{"formula": "KAg₂Sb₂", "sg": "C2/m", "xc": "r2SCAN+rVV10", "unscreened plasma energy of free electrons [eV]": 3.77, "least unscreened plasma energy over polarisations [eV]": 3.20, "lowest plasmon [eV]": 11.18, "sunlight absorbed by an opaque piece [%]": 59, "daylight through a 10 nm film [%]": 32, "width of hyperbolic range [eV]": 0.00}
{"formula": "UFeGa5", "sg": "P4/mmm", "case": "(112) surface, ending in 2 Ga over UFeGa", "xc": "r2SCAN", "moment within spheres of topmost atoms (Fe) [μB]": 2.35, "moment within spheres of topmost atoms (U) [μB]": 2.40}
{"formula": "Li₄CoRuO₆", "sg": "C2", "xc": "r2SCAN+U", "energy above hull [meV/atom]": 6, "density [g/cm³]": 4.63}
{"formula": "Ca2NbO3N", "sg": "Cmc21", "xc": "r2SCAN", "energy above hull [meV/atom]": 2, "cohesive energy [eV/atom]": 6.15, "density [g/cm³]": 3.95}